Calculated properties

[SevenNet-l3i5 (machine-learned potential)] InCu3O2 (Cmce): volume of the conventional unit cell = 374.5 Å³, number of formula units Z = 4, volume per atom = 15.61 Å³
[PET-OMat-S (machine-learned potential)] trigonal MgLaNi2As2 (P-3m1): unit cell volume (6 atoms) = 104.8 Å³
[SCAN] tetragonal AlPSe4 (I-4): unit cell volume = 318.0 Å³, number of formula units Z = 2
[MACE-MPA-0 (machine-learned potential)] Ta2RuPt (Cmmm) (remark: doubtful): unit-cell volume (Z = 4) = 259.6 Å³, volume per atom = 16.23 Å³
[PBEsol] tetragonal MgAg2Sn (P4/mmm): volume of the conventional unit cell = 75.58 Å³, number of atoms in the cell = 4
[LDA] orthorhombic In2GaP2As (Imm2): conventional cell volume (12 atoms) = 285.7 Å³
[r²SCAN] rhombohedral Sn3N4 (R-3m): unit cell volume (hexagonal axes) = 276.1 Å³, number of formula units Z = 3, volume per atom = 13.15 Å³
[r²SCAN] monoclinic Pb7Bi4Se13 (C2/m): unit cell volume (48 atoms) = 1433 Å³, volume per atom = 29.85 Å³
[PBE] Co4AgCu3 (I4/mmm): unit cell volume (Z = 2) = 195.3 Å³
[PBEsol] trigonal ordered Si0.5Sn0.5 (P3m1): unit cell volume = 160.8 Å³, number of atoms in the cell = 6
[vdW-DF-cx] orthorhombic Bi2I4O13 (P212121): volume of the conventional unit cell = 1169 Å³, number of formula units Z = 4
[r²SCAN+rVV10] cubic RhTe2 (Pa-3): conventional cell volume (Z = 4) = 270.8 Å³, volume per atom = 22.57 Å³